First-principles data

Calculations on Cu2HgSiS4 (Pmn21, no. 31) with r2SCAN meta-GGA yield an elastic stiffness constant C44 of 26.1 GPa, an elastic stiffness constant C55 of 26.8 GPa and an elastic stiffness constant C66 of 27.1 GPa.
With r2SCAN meta-GGA, we obtain for BaB2S4 (Cc, no. 9) an elastic stiffness constant C44 of 23.6 GPa, an elastic stiffness constant C55 of 22.6 GPa, an elastic stiffness constant C66 of 17.9 GPa, an elastic stiffness constant C15 of -10.9 GPa, an elastic stiffness constant C25 of -3.4 GPa and an elastic stiffness constant C35 of -28.3 GPa.
Calculations on Li7P3S11 (P-1, no. 2) with r2SCAN meta-GGA yield an elastic stiffness constant C24 of -1.4 GPa, an elastic stiffness constant C25 of 2.6 GPa, an elastic stiffness constant C26 of 1.3 GPa, an elastic stiffness constant C34 of -3.2 GPa, an elastic stiffness constant C35 of -1.6 GPa and an elastic stiffness constant C36 of 2.3 GPa.
Calculations on Ba2Ta15O32 (R-3, no. 148) with r2SCAN meta-GGA yield an elastic stiffness constant C15 of 5.5 GPa.